First-principles data

At the DFT-r2SCAN level, RuOF₂ (space group P2₁, #4) shows a distance to the next valence band of its spin of 0.01 eV.
According to r2SCAN+U, PtNiZnO₄ (space group Imma, #74) has a distance to the next valence band of its spin of 0.23 eV.
According to r2SCAN+U+rVV10, VAgRb₂Br₆ (space group C2/m, #12) has a distance to the next valence band of its spin of 0.00 eV.
At the DFT-r2SCAN level, RuInRa₂O₆ (space group Fm3̄m, #225) shows a distance to the next valence band of its spin of 0.00 eV.
At the r2SCAN+U level, TaCoBa₂O₆ (space group I4/mmm, #139) shows a distance to the next valence band of its spin of 0.00 eV.
At the DFT-r2SCAN level, KO₂ (space group C2/c, #15) shows a distance to the next valence band of its spin of 0.00 eV.
At the DFT-r2SCAN level, PuBiPbO₆ (space group P3̄1c, #163) shows a distance to the next valence band of its spin of 0.00 eV.
According to DFT-r2SCAN, CrK₂Te₃O₁₂ (space group C2/m, #12) has a distance to the next valence band of its spin of 0.25 eV.
At the r2SCAN+U level, TlHgUBr6 (space group P-31c) shows a distance to the next valence band of its spin of 0.00 eV.
According to r2SCAN+U, CoO₂ (space group Pnma, #62) has a distance to the next valence band of its spin of 0.01 eV.
According to DFT-r2SCAN, InMn₂Na₃S₆ (space group P1̄, #2) has a distance to the next valence band of its spin of 0.32 eV.
At the DFT-r2SCAN level, PuSc₂TlO₈ (space group Cmmm, #65) shows a distance to the next valence band of its spin of 0.25 eV.
According to r2SCAN+U, V2O3F3 (space group P1) has a distance to the next valence band of its spin of 0.17 eV.
According to r2SCAN+rVV10, PaLa₂K₂Se₆ (space group C2/m, #12) has a distance to the next valence band of its spin of 1.77 eV and a distance to the valence top of the other spin of 1.81 eV.
According to DFT-r2SCAN, MoPa₂PbO₈ (space group Cmmm, #65) has a distance to the next valence band of its spin of 0.03 eV.
According to r2SCAN+rVV10, CuC₁₀N₂H₈Cl₄ (space group P1̄, #2) has a distance to the next valence band of its spin of 0.17 eV.
At the r2SCAN+U+rVV10 level, MnNa₂I₂Cl₂ (space group C2/m, #12) shows a distance to the next valence band of its spin of 0.21 eV.
According to r2SCAN+U, Hf₂AlFeCa₃SiO₁₂ (space group I4̄2d, #122) has a distance to the next valence band of its spin of 0.01 eV.
At the DFT-r2SCAN level, HfCrKS₄ (space group Pm, #6) shows a distance to the next valence band of its spin of 0.12 eV.
At the r2SCAN+U+rVV10 level, CrInRb₂Br₆ (space group Fm3̄m, #225) shows a distance to the next valence band of its spin of 1.05 eV.
At the r2SCAN+U level, SmMoO4 (space group C2/c) shows a distance to the next valence band of its spin of 0.08 eV.
At the DFT-r2SCAN level, Ca3Sc2NpN6 (space group C2/m) shows a distance to the next valence band of its spin of 0.41 eV and a distance to the valence top of the other spin of 0.28 eV.
According to r2SCAN+U, MoSrCsF₆ (space group Imma, #74) has a distance to the next valence band of its spin of 0.00 eV and a distance to the valence top of the other spin of 2.57 eV.
According to DFT-r2SCAN, CrBaTeO₆ (space group C2, #5) has a distance to the next valence band of its spin of 0.20 eV.